## Bi2In2GaSbSe9 (Cm, monoclinic)
Hartree-Fock results
remark: doubtful: it includes the strain energy of another functional's geometry
Bi2In2Sb2Se9–Bi2In2Ga2Se9 mixing energy (C2/m endmembers as reference): -19.19 meV atom⁻¹